* Ir1 La2 Sn3 (Cm): r2SCAN meta-GGA ε2^inter(3 eV) 14, ε2^inter(5 eV) 8.7
* TiMo4Ge3 (I4/mmm), on the lattice of TiRu4Ge3: DFT (PBEsol) bulk elastic modulus 301 GPa
* Fm-3m ScAs(100) on P-3m1 Ta2C(0001): r²SCAN+rVV10 interfacial work of separation 3.23 J/m2, shortest distance across the interface 2.65 Å, contact potential across the interface -0.708 eV
* MnRuIr4 (Pmmm): r2SCAN meta-GGA V/N 13.9 Å^3/atom
* MnAu4Zn (C2/m): r2SCAN meta-GGA PDOS(EF) of manganese 3d orbitals per eV per atom of Mn 0.34, PDOS(EF) of gold 5d orbitals per eV per atom of Au 0.059, PDOS(EF) of zinc 3d orbitals per eV per atom of Zn 0.007
* Pd8 W1 (I4/mmm): r2SCAN meta-GGA E_form -0.11 eV/atom
* La2PtGa2 (C2/m): r2SCAN meta-GGA average QTAIM atomic volume of La 24.1 Å3, average QTAIM atomic volume of Pt 28.3 Å3, average QTAIM atomic volume of Ga 24.5 Å3
* Ba1 N2 O2 Si2 (Pbcn): r2SCAN meta-GGA E_form -2.29 eV/atom
* Au2 S2 Sc7 (Imm2): r2SCAN meta-GGA shear modulus of elasticity 42.7 GPa, E 110 GPa, Poisson coefficient 0.29, mass per unit volume 5.76 g/cm³, incompressibility K 88.7 GPa, universal anisotropy index (5G_V/GR + KV/KR − 6) 0.39
* Br6 Cr1 Ir1 (C2): r²SCAN+U+rVV10 Cr-projected spin moment magnitude from a calculation with spin-orbit coupling 2.92 Bohr magnetons, total spin moment (SOC included) 3.00 μB per formula unit
* Hf1 Nb1 Si1 (Pnma): r2SCAN meta-GGA minimum Nb–Si interatomic distance 2.60 Å, minimum Hf–Si interatomic distance 2.75 Å
* ilmenite-type LiNbO3 (R-3), Nb vacancy: HSE06 hybrid DFT triple donor level (2+/3+) above Ev 0.98 eV, triple donor level (2+/3+) below Ec 4.52 eV, acceptor level (-/0) above Ev 2.72 eV, acceptor level (-/0) below Ec 2.78 eV, double acceptor level (2-/-) above Ev 2.87 eV, double acceptor level (2-/-) below Ec 2.63 eV
* In1 Mg1 Zn2 (P4/mmm): r2SCAN meta-GGA resistivity–mean free path product along the worst axis 8.25 ×10⁻¹⁶ Ω m²
* Ag3 Na1 Se4 Zr1 (P4̄3m), (111) in-plane biaxial strain of +2%: DFT (PBEsol) strain energy Es 2.235 meV/atom, average in-plane stress (σxx + σyy)/2 (tensile > 0) 0.694 GPa
* As1 Mn1 Ni6 (P4/mmm): r2SCAN meta-GGA As 4p orbital occupancy per atom 3.8, normalized first moment of the occupied As 4p projected density of states about EF -5.72 eV
* Al4 Pt2 Ti1 W1 (Pmm2): r2SCAN meta-GGA calculated VBM–CBM gap 0.00 eV
* Fe1 Ir1 O6 Sr1 (P312): r2SCAN meta-GGA magnetization M 0.00 μB per atom
* C26H36MnN2O14 (P-1): r²SCAN+rVV10 Mn quadrupolar coupling magnitude 22.9 MHz, highest Mn NQR frequency 6.32 MHz
* O6 Pu1 Sc1 Sr2 (P2₁/c): r²SCAN shifted to the HSE06 gap RI at 589 nm (close to the ab-plane normal) 2.08, index of refraction for b-polarized light (589 nm) 2.08, n (λ = 589 nm, E at 7° to a) 2.10
* Ga2 Nb1 Ru4 Ti1 (P4/mmm): DFT (PBEsol) mass per unit volume 10.12 g/cm³, formation energy with respect to competing phases -11 meV/atom, DOS at the Fermi level 0.60 per eV per atom
* O1 Rh1 Sc3 (Cmcm), Hᵢ: r2SCAN meta-GGA single-atom hydrogen binding energy in the host 0.89 eV, effective volume of one added hydrogen atom 1.5 Å3, H-induced change in net cell magnetic moment (one atom added) 0.00 Bohr magnetons
* Mg3WAs3 (Cmcm): r2SCAN meta-GGA calculated VBM–CBM gap 0.00 eV
* Al1 B2 Lu1 O6 (R3̄), Cl_O, sublattice concentration 1/24: HSE06 hybrid DFT calculated widest gap in the density of states around EF 3.919 eV, calculated energy gap between occupied and unoccupied states 2.677 eV, total spin magnetic moment of the cell 1 Bohr magnetons, maximum site-projected spin moment 0.178 Bohr magnetons
* Ge3 Mg2 O8 (C2/m): AFQMC on the volume (against r²SCAN) relative AFQMC correction to the equilibrium volume 0.1 %